{"formula": "Ti5Si2As", "sg": "I4/mcm", "xc": "r2SCAN meta-GGA", "4p orbital population per As atom (occupied states)": 3.9, "normalized first moment of the occupied As 4p projected density of states about E_F [eV]": -3.93}
{"formula": "CdSm2Ge2", "sg": "P4/mbm", "xc": "r2SCAN meta-GGA", "5d orbital population per Sm atom (occupied states)": 2.3, "normalized first moment of the occupied Sm 5d projected density of states about E_F [eV]": -2.16, "4d orbital population per Cd atom (occupied states)": 9.9, "normalized first moment of the occupied Cd 4d projected density of states about E_F [eV]": -9.08, "4s orbital population per Ge atom (occupied states)": 1.4, "normalized first moment of the occupied Ge 4s projected density of states about E_F [eV]": -8.70}
{"formula": "La3BO3N2", "sg": "Pnma", "xc": "r2SCAN meta-GGA", "5d orbital population per La atom (occupied states)": 1.2, "occupied La 5d band centre relative to the VBM [eV]": -2.75, "4f orbital population per La atom (occupied states)": 0.2, "occupied La 4f band centre relative to the VBM [eV]": -1.90, "2p orbital population per B atom (occupied states)": 1.1, "occupied B 2p band centre relative to the VBM [eV]": -4.05}
{"formula": "AgBiMgTe3", "sg": "P21/m", "xc": "r²SCAN+rVV10", "4d orbital population per Ag atom (occupied states)": 9.9, "normalized first moment of the occupied Ag 4d projected density of states about E_F [eV]": -4.60, "6s orbital population per Bi atom (occupied states)": 2.0, "normalized first moment of the occupied Bi 6s projected density of states about E_F [eV]": -11.67, "6p orbital population per Bi atom (occupied states)": 2.6, "5s orbital population per Te atom (occupied states)": 1.9}
{"formula": "ZnFe2Cr", "sg": "Cmm2", "xc": "r2SCAN meta-GGA", "3d orbital population per Cr atom (occupied states)": 5.3, "normalized first moment of the occupied Cr 3d projected density of states about E_F [eV]": -2.01, "3d orbital population per Fe atom (occupied states)": 6.8, "normalized first moment of the occupied Fe 3d projected density of states about E_F [eV]": -2.60, "3d orbital population per Zn atom (occupied states)": 9.9, "normalized first moment of the occupied Zn 3d projected density of states about E_F [eV]": -7.74}
{"formula": "AgRb2Br3", "sg": "Pnma", "xc": "r²SCAN+rVV10", "4p orbital population per Rb atom (occupied states)": 6.0, "occupied Rb 4p band centre relative to the VBM [eV]": -9.51, "4d orbital population per Ag atom (occupied states)": 9.9, "occupied Ag 4d band centre relative to the VBM [eV]": -1.94, "4p orbital population per Br atom (occupied states)": 5.7, "occupied Br 4p band centre relative to the VBM [eV]": -1.53}
{"formula": "V2FeBaNa2O8", "sg": "C2/m", "xc": "r²SCAN+U", "2p orbital population per O atom (occupied states)": 5.0, "occupied O 2p band centre relative to the VBM [eV]": -4.15}
{"formula": "Ce5Li5Si4N12", "sg": "P-4b2", "xc": "r2SCAN meta-GGA", "2p orbital population per N atom (occupied states)": 4.3, "occupied N 2p band centre relative to the VBM [eV]": -4.27}
{"formula": "YTlCl4", "sg": "C2/c", "xc": "r²SCAN+rVV10", "6s orbital population per Tl atom (occupied states)": 2.0, "occupied Tl 6s band centre relative to the VBM [eV]": -2.68, "6p orbital population per Tl atom (occupied states)": 0.7, "4d orbital population per Y atom (occupied states)": 1.6, "3p orbital population per Cl atom (occupied states)": 5.4, "occupied Cl 3p band centre relative to the VBM [eV]": -1.94}
{"formula": "Sc3HfGa4", "sg": "Pmma", "xc": "r2SCAN meta-GGA", "3d orbital population per Sc atom (occupied states)": 1.9, "normalized first moment of the occupied Sc 3d projected density of states about E_F [eV]": -1.98, "5d orbital population per Hf atom (occupied states)": 3.2, "normalized first moment of the occupied Hf 5d projected density of states about E_F [eV]": -2.23, "4s orbital population per Ga atom (occupied states)": 1.2, "normalized first moment of the occupied Ga 4s projected density of states about E_F [eV]": -6.85}
{"formula": "Sn3Pt5Ba", "sg": "Cmcm", "xc": "r2SCAN meta-GGA", "5p orbital population per Sn atom (occupied states)": 2.8, "normalized first moment of the occupied Sn 5p projected density of states about E_F [eV]": -3.81}
{"formula": "Na2AsTe2", "sg": "P212121", "xc": "r²SCAN+rVV10", "4s orbital population per As atom (occupied states)": 1.8, "occupied As 4s band centre relative to the VBM [eV]": -10.66, "4p orbital population per As atom (occupied states)": 3.2, "occupied As 4p band centre relative to the VBM [eV]": -3.35, "5s orbital population per Te atom (occupied states)": 1.8, "occupied Te 5s band centre relative to the VBM [eV]": -10.13}
{"formula": "HfCaNa2H8", "sg": "I-4", "xc": "r2SCAN meta-GGA", "5d orbital population per Hf atom (occupied states)": 2.9, "occupied Hf 5d band centre relative to the VBM [eV]": -1.02, "1s orbital population per H atom (occupied states)": 1.4, "occupied H 1s band centre relative to the VBM [eV]": -1.37}
{"formula": "GaBi", "sg": "Fm-3m", "xc": "r²SCAN+rVV10", "4s orbital population per Ga atom (occupied states)": 1.4, "normalized first moment of the occupied Ga 4s projected density of states about E_F [eV]": -5.66, "4p orbital population per Ga atom (occupied states)": 1.9, "6s orbital population per Bi atom (occupied states)": 1.7, "normalized first moment of the occupied Bi 6s projected density of states about E_F [eV]": -10.79, "6p orbital population per Bi atom (occupied states)": 3.0}
{"formula": "TiTa3V8", "sg": "P3m1", "xc": "r2SCAN meta-GGA", "3d orbital population per Ti atom (occupied states)": 2.8, "normalized first moment of the occupied Ti 3d projected density of states about E_F [eV]": -0.91, "5d orbital population per Ta atom (occupied states)": 4.1, "normalized first moment of the occupied Ta 5d projected density of states about E_F [eV]": -1.46, "3d orbital population per V atom (occupied states)": 4.0, "normalized first moment of the occupied V 3d projected density of states about E_F [eV]": -1.22}
{"formula": "Sn2MnZnO6", "sg": "R3", "xc": "r²SCAN+U", "3d orbital population per Zn atom (occupied states)": 9.9, "occupied Zn 3d band centre relative to the VBM [eV]": -5.26, "3d orbital population per Mn atom (occupied states)": 5.2, "occupied Mn 3d band centre relative to the VBM [eV]": -2.11, "5s orbital population per Sn atom (occupied states)": 0.6, "occupied Sn 5s band centre relative to the VBM [eV]": -7.38}
{"formula": "Bi2La5O12", "sg": "C2/m", "xc": "r2SCAN meta-GGA", "5d orbital population per La atom (occupied states)": 1.1, "normalized first moment of the occupied La 5d projected density of states about E_F [eV]": -3.55, "4f orbital population per La atom (occupied states)": 0.2, "normalized first moment of the occupied La 4f projected density of states about E_F [eV]": -2.80, "6s orbital population per Bi atom (occupied states)": 1.2, "normalized first moment of the occupied Bi 6s projected density of states about E_F [eV]": -10.32}
{"formula": "Al2CaSe4", "sg": "P4/nbm", "xc": "r²SCAN+rVV10", "3p orbital population per Al atom (occupied states)": 1.7, "4p orbital population per Se atom (occupied states)": 4.8, "occupied Se 4p band centre relative to the VBM [eV]": -1.95}
{"formula": "In4Cl3F", "sg": "Pmn21", "xc": "r²SCAN+rVV10", "5s orbital population per In atom (occupied states)": 1.6, "occupied In 5s band centre relative to the VBM [eV]": -3.21, "5p orbital population per In atom (occupied states)": 0.8, "occupied In 5p band centre relative to the VBM [eV]": -3.81, "3p orbital population per Cl atom (occupied states)": 5.4, "occupied Cl 3p band centre relative to the VBM [eV]": -3.75}
{"formula": "Rb2Tl2PtO6", "sg": "C2/m", "xc": "r2SCAN meta-GGA", "4p orbital population per Rb atom (occupied states)": 5.9, "occupied Rb 4p band centre relative to the VBM [eV]": -10.48, "6s orbital population per Tl atom (occupied states)": 0.9, "occupied Tl 6s band centre relative to the VBM [eV]": -5.20, "6p orbital population per Tl atom (occupied states)": 0.7, "occupied Tl 6p band centre relative to the VBM [eV]": -3.41}
{"formula": "Pd14MgSb", "sg": "P4/mmm", "xc": "r2SCAN meta-GGA", "4d orbital population per Pd atom (occupied states)": 9.3, "normalized first moment of the occupied Pd 4d projected density of states about E_F [eV]": -2.53, "5s orbital population per Sb atom (occupied states)": 1.5, "normalized first moment of the occupied Sb 5s projected density of states about E_F [eV]": -10.41, "5p orbital population per Sb atom (occupied states)": 3.1, "normalized first moment of the occupied Sb 5p projected density of states about E_F [eV]": -4.98}
{"formula": "MnTbGe", "sg": "Pnma", "xc": "r2SCAN meta-GGA", "5d orbital population per Tb atom (occupied states)": 2.3, "normalized first moment of the occupied Tb 5d projected density of states about E_F [eV]": -2.27, "3d orbital population per Mn atom (occupied states)": 5.5, "normalized first moment of the occupied Mn 3d projected density of states about E_F [eV]": -3.33, "4s orbital population per Ge atom (occupied states)": 1.4, "normalized first moment of the occupied Ge 4s projected density of states about E_F [eV]": -9.05}
{"formula": "Sn2ZnNi8", "sg": "Immm", "xc": "r2SCAN meta-GGA", "5p orbital population per Sn atom (occupied states)": 3.0, "normalized first moment of the occupied Sn 5p projected density of states about E_F [eV]": -4.12}
{"formula": "CuTl2Cl3F", "sg": "Immm", "xc": "r²SCAN+U", "3p orbital population per Cl atom (occupied states)": 5.5, "occupied Cl 3p band centre relative to the VBM [eV]": -2.03, "2p orbital population per F atom (occupied states)": 5.7, "occupied F 2p band centre relative to the VBM [eV]": -3.62}
{"formula": "AlHgCs2Br5", "sg": "I4mm", "xc": "r²SCAN+rVV10", "5p orbital population per Cs atom (occupied states)": 6.0, "occupied Cs 5p band centre relative to the VBM [eV]": -6.92, "5d orbital population per Hg atom (occupied states)": 10, "occupied Hg 5d band centre relative to the VBM [eV]": -4.44, "3p orbital population per Al atom (occupied states)": 1.6, "4p orbital population per Br atom (occupied states)": 5.5}
{"formula": "Sn2Pd6Sc", "sg": "C2/m", "xc": "r2SCAN meta-GGA", "5p orbital population per Sn atom (occupied states)": 2.8, "normalized first moment of the occupied Sn 5p projected density of states about E_F [eV]": -3.85}
{"formula": "La3Si2O8Cl", "sg": "C2/c", "xc": "r2SCAN meta-GGA", "2p orbital population per O atom (occupied states)": 5.0, "occupied O 2p band centre relative to the VBM [eV]": -1.82, "3p orbital population per Cl atom (occupied states)": 5.4, "occupied Cl 3p band centre relative to the VBM [eV]": -1.44}
{"formula": "Ga2ZnIrSc4", "sg": "R-3m", "xc": "r2SCAN meta-GGA", "3d orbital population per Sc atom (occupied states)": 1.9, "normalized first moment of the occupied Sc 3d projected density of states about E_F [eV]": -2.21, "5d orbital population per Ir atom (occupied states)": 8.0, "normalized first moment of the occupied Ir 5d projected density of states about E_F [eV]": -3.10, "3d orbital population per Zn atom (occupied states)": 9.9, "normalized first moment of the occupied Zn 3d projected density of states about E_F [eV]": -7.50}
{"formula": "C10H2N4O8Pb3", "sg": "C2/c", "xc": "r²SCAN+rVV10", "2p orbital population per O atom (occupied states)": 4.7, "occupied O 2p band centre relative to the VBM [eV]": -3.01, "2p orbital population per N atom (occupied states)": 3.6, "occupied N 2p band centre relative to the VBM [eV]": -3.96, "1s orbital population per H atom (occupied states)": 0.7, "occupied H 1s band centre relative to the VBM [eV]": -6.54}
{"formula": "Ba2La3Cu2CmO10", "sg": "Amm2", "xc": "r²SCAN+U", "5p orbital population per Ba atom (occupied states)": 5.9, "occupied Ba 5p band centre relative to the VBM [eV]": -11.77, "5d orbital population per La atom (occupied states)": 1.2, "occupied La 5d band centre relative to the VBM [eV]": -2.83, "4f orbital population per La atom (occupied states)": 0.2, "occupied La 4f band centre relative to the VBM [eV]": -1.94}
{"formula": "In3BF6", "sg": "Cmcm", "xc": "r²SCAN+rVV10", "2p orbital population per F atom (occupied states)": 5.5, "occupied F 2p band centre relative to the VBM [eV]": -5.53}
{"formula": "RuY4Sb", "sg": "C2/c", "xc": "r2SCAN meta-GGA", "5p orbital population per Sb atom (occupied states)": 3.9, "normalized first moment of the occupied Sb 5p projected density of states about E_F [eV]": -3.10}